Simulation summary

Mo2TiTaNb3 (R-3m), superlattice, 2/2 stacking | GGA-PBEsol | atomic volume: 17 Å3/atom
In3GaO6 (Cmc21) | r²SCAN | 4p orbital population per Ga atom (occupied states): 0.7 | occupied Ga 4p band center relative to the valence band maximum: -3.55 eV | 2p orbital population per O atom (occupied states): 4.9 | occupied O 2p band center relative to the valence band maximum: -2.42 eV